First-principles data

MgAg6Sn2 (space group P42/mnm), 119Sn Mössbauer spectrum by DFT (r2SCAN) -> isomer shift against CaSnO3 or SnO2 (Sn) 2.05 mm/s, quadrupole splitting (Sn) -0.30 mm/s, field gradient Vzz (Sn) 3.66 ×10²¹ V/m², field gradient's asymmetry (Sn) 0.02
La₂Pt₄Zn₃Sn (space group P4̄m2), 119Sn Mössbauer spectrum by DFT (r2SCAN) -> isomer shift against CaSnO3 or SnO2 (Sn) 1.65 mm/s, quadrupole splitting (Sn) 0.36 mm/s, field gradient Vzz (Sn) -4.36 ×10²¹ V/m², field gradient's asymmetry (Sn) 0.00
Au₄Sn₃ (space group I4̄3d), 119Sn Mössbauer spectrum by DFT (r2SCAN) -> isomer shift against CaSnO3 or SnO2 (Sn) 2.44 mm/s, quadrupole splitting (Sn) -0.08 mm/s, field gradient Vzz (Sn) 0.97 ×10²¹ V/m², field gradient's asymmetry (Sn) 0.00
Sr₂SnBiN (space group P4/mmm), 119Sn Mössbauer spectrum by r2SCAN+rVV10 -> isomer shift against CaSnO3 or SnO2 (Sn) 2.53 mm/s, quadrupole splitting (Sn) 0.39 mm/s, field gradient Vzz (Sn) -4.68 ×10²¹ V/m², field gradient's asymmetry (Sn) 0.00
NiSnTeO₆ (space group P3̄1c), 119Sn Mössbauer spectrum by DFT (r2SCAN) -> isomer shift against CaSnO3 or SnO2 (Sn) 0.05 mm/s, quadrupole splitting (Sn) 0.05 mm/s, field gradient Vzz (Sn) -0.60 ×10²¹ V/m², field gradient's asymmetry (Sn) 0.00
RbSn (space group I4₁/acd), 119Sn Mössbauer spectrum by DFT (r2SCAN) -> isomer shift against CaSnO3 or SnO2 (Sn) 2.29 mm/s, quadrupole splitting (Sn) 0.43 mm/s, field gradient Vzz (Sn) -4.77 ×10²¹ V/m², field gradient's asymmetry (Sn) 0.73
Y₆SnP₂S₃ (space group C2/m), 119Sn Mössbauer spectrum by DFT (r2SCAN) -> isomer shift against CaSnO3 or SnO2 (Sn) 1.96 mm/s, quadrupole splitting (Sn) -0.57 mm/s, field gradient Vzz (Sn) 6.85 ×10²¹ V/m², field gradient's asymmetry (Sn) 0.25
La₅Sn₂Bi (space group I4/mcm), 119Sn Mössbauer spectrum by DFT (r2SCAN) -> isomer shift against CaSnO3 or SnO2 (Sn) 1.93 mm/s, quadrupole splitting (Sn) -0.97 mm/s, field gradient Vzz (Sn) 10.4 ×10²¹ V/m², field gradient's asymmetry (Sn) 0.92
C4H16Cl6N2Sn (space group Pnnm), 119Sn Mössbauer spectrum by r2SCAN+rVV10 -> isomer shift against CaSnO3 or SnO2 (Sn) 0.65 mm/s, quadrupole splitting (Sn) -0.04 mm/s, field gradient Vzz (Sn) 0.45 ×10²¹ V/m², field gradient's asymmetry (Sn) 0.36
La₅AuSn₃ (space group P6₃/mcm), 119Sn Mössbauer spectrum by DFT (r2SCAN) -> isomer shift against CaSnO3 or SnO2 (Sn) 1.90 mm/s, quadrupole splitting (Sn) -0.66 mm/s, field gradient Vzz (Sn) 7.78 ×10²¹ V/m², field gradient's asymmetry (Sn) 0.39
K₂NaSnCl₅ (space group Cmc2₁), 119Sn Mössbauer spectrum by r2SCAN+rVV10 -> isomer shift against CaSnO3 or SnO2 (Sn) 4.14 mm/s, quadrupole splitting (Sn) -0.58 mm/s, field gradient Vzz (Sn) 6.79 ×10²¹ V/m², field gradient's asymmetry (Sn) 0.43
Hf₄AlSnC₂ (space group P6̄m2), 119Sn Mössbauer spectrum by DFT (r2SCAN) -> isomer shift against CaSnO3 or SnO2 (Sn) 2.01 mm/s, quadrupole splitting (Sn) 2.42 mm/s, field gradient Vzz (Sn) -29.2 ×10²¹ V/m², field gradient's asymmetry (Sn) 0.00